DFT results

Q: What does DFT-r2SCAN give for La2Ti3O9 (P4/mmm)?
A: The first-stage gravimetric Si uptake capacity is 3.5 %.